Computed values

G0W0@r2SCAN gives LiZr2S4 (Fd-3m) (start: r²SCAN) an inelastic mean free path of electrons at 5 eV by G0W0 of 0.8 nm.